Simulation summary

Pd2Ag2AuIn2 [C2/m]; r2SCAN; real part of the dielectric function at 633 nm -11; imaginary dielectric function ε2(633 nm) 10
TaPt9Cu2 [P4/mmm]; r2SCAN; real part of the dielectric function at 633 nm -8.0; imaginary dielectric function ε2(633 nm) 39
Al3Hf3Zn2 [Cmcm, No. 63]; r2SCAN; real part of the dielectric function at 633 nm 0.05; imaginary dielectric function ε2(633 nm) 19
Mn2SiTi [P4/mmm, No. 123]; r2SCAN; real part of the dielectric function at 633 nm 7.1; imaginary dielectric function ε2(633 nm) 24
NPtTaV2 [P4/mmm, No. 123]; r2SCAN; real part of the dielectric function at 633 nm 8.4; imaginary dielectric function ε2(633 nm) 25
Rh3SnTi2 [P-3m1, No. 164]; r2SCAN; real part of the dielectric function at 633 nm 9.7; imaginary dielectric function ε2(633 nm) 17
TbNi2Sb2 [P4/nmm]; r2SCAN; real part of the dielectric function at 633 nm 0.56; imaginary dielectric function ε2(633 nm) 19
Ru3Sc2Zn [R-3m, No. 166]; r2SCAN; real part of the dielectric function at 633 nm -7.8; imaginary dielectric function ε2(633 nm) 27
AuGe [P6_3/mmc, No. 194]; r2SCAN; real part of the dielectric function at 633 nm -28; imaginary dielectric function ε2(633 nm) 30
Al2Au3Hf2Ni [P3m1, No. 156]; r2SCAN; real part of the dielectric function at 633 nm 8.5; imaginary dielectric function ε2(633 nm) 16
Ag5Mg2Pd [Pbam, No. 55]; r2SCAN; real part of the dielectric function at 633 nm -15; imaginary dielectric function ε2(633 nm) 4.5
LaNi2Ag3 [P6/mmm]; r2SCAN; real part of the dielectric function at 633 nm -8.8; imaginary dielectric function ε2(633 nm) 18
BaNiPdGe2 [I-4m2]; r2SCAN; real part of the dielectric function at 633 nm -4.7; imaginary dielectric function ε2(633 nm) 9.6
La3Mg2Zn [P4/mmm, No. 123]; r2SCAN; real part of the dielectric function at 633 nm -5.8; imaginary dielectric function ε2(633 nm) 19
La3Pd4Zn2 [C2/m]; r2SCAN; real part of the dielectric function at 633 nm -3.7; imaginary dielectric function ε2(633 nm) 12
W2Rh3Pt3 [Pm]; r2SCAN; real part of the dielectric function at 633 nm 14; imaginary dielectric function ε2(633 nm) 38
Ir2Ru3W3 [Pmmm, No. 47]; r2SCAN; real part of the dielectric function at 633 nm 2.8; imaginary dielectric function ε2(633 nm) 37
Cr3Mn4V [Pmmm, No. 47]; r2SCAN; real part of the dielectric function at 633 nm 6.0; imaginary dielectric function ε2(633 nm) 15
CuIrMgZn [F-43m, No. 216]; r2SCAN; real part of the dielectric function at 633 nm -10; imaginary dielectric function ε2(633 nm) 15
PSb2Zr6 [P-62m, No. 189]; r2SCAN; real part of the dielectric function at 633 nm -4.3; imaginary dielectric function ε2(633 nm) 27
AgAl4Ga [P2_1/m, No. 11]; r2SCAN; real part of the dielectric function at 633 nm -39; imaginary dielectric function ε2(633 nm) 27
Al3Ca2Mg [R-3m, No. 166]; r2SCAN; real part of the dielectric function at 633 nm -8.7; imaginary dielectric function ε2(633 nm) 18
Co2GaGe2 [P-3m1, No. 164]; r2SCAN; real part of the dielectric function at 633 nm 3.2; imaginary dielectric function ε2(633 nm) 19
IrPdIn2 [P4/mmm]; r2SCAN; real part of the dielectric function at 633 nm 1.6; imaginary dielectric function ε2(633 nm) 15